{"formula": "Y4As3S", "sg": "I4/mmm, #139", "xc": "r²SCAN", "633 nm reflectivity contrast between light polarizations [points]": 0, "average interband ε2 from 800 to 2500 nm": 1.41, "mean absorption cross section per unit volume of a small sphere in water at wavelengths from 700 to 1350 nm [μm² per μm³]": 13.8, "mean absorption cross section per unit volume of a small sphere in water at wavelengths from 400 to 700 nm [μm² per μm³]": 10.0}